When BaGa$_2$Se$_4$ (I422) is calculated with r²SCAN+rVV10 shifted to the HSE06 gap, the energy at which direct absorption first reaches 1 per micrometre is 3.63 eV, the calculated energy difference ΔE (absorption onset minus band gap) is 0.79 eV, the energy at which direct absorption first reaches 10 per micrometre is 3.90 eV, the α$_{direct}$ at λ = 589 nm is 0.00 per μm and the photovoltaic efficiency limit of a 0.5 μm film from direct optical transitions is 0.8 %.
We ran HSE06 fit to orders, Monte Carlo on Fe$_3$O$_3$(OH)$_3$·H$_2$O (P2$_1$) (transition: Néel) (remark: from a model that lacks a coupling along its rows) and found that its Néel temperature T$_N$ from a fit to HSE06 energies of magnetic orderings is 396 K.
When a (011)-oriented surface of Pa$_2$ZrN$_3$ (Immm) is calculated with r2SCAN meta-GGA, the adsorption energy of intact N$_2$ (r²SCAN) is -3.73 eV.
We ran r2SCAN meta-GGA on ScNb$_3$Se$_6$ (P6$_3$/mcm) and found that its scandium electric field gradient (V$_{zz}$) is -2.94 ×10²¹ V/m², its electric field gradient asymmetry η at the scandium nucleus is 0.00, its Sc NQCC (absolute value) is 15.7 MHz, its Sc NQR frequency ν$_{NQR}$ (highest line) is 3.35 MHz, its selenium electric field gradient (V$_{zz}$) is 3.37 ×10²¹ V/m² and its electric field gradient asymmetry η at the selenium nucleus is 0.95.
When ordered Ge$_{0.5}$Sn$_{0.5}$S$_2$ (I-4) is calculated with HSE06 hybrid DFT, the E$_f$ is -0.4 eV atom⁻¹.
When the Sn 3d core level of Sn5O6 (P21/c) (reference: white tin, in space group 141) is calculated with r2SCAN meta-GGA, the core-level-to-VBM binding energy difference is 485.42 eV, the core-level binding energy shift is 0.52 eV, the ΔBE (initial-state contribution) is -0.94 eV and the screening contribution to ΔE$_B$ is 1.46 eV.
We ran r2SCAN meta-GGA on BeCdZn2S4 (R3m) (-1.5% biaxial strain in the (0001) plane) and found that its ΔE vs. the undeformed cell is 3.892 meV/atom and its avg. in-plane stress (+ = tension) is -2.166 GPa.
When Pd$_2$P (P31m) is calculated with r2SCAN meta-GGA, the D(E) averaged from about 0.4 eV below to about 0.4 eV above E$_F$ is 0.500 states/eV per atom.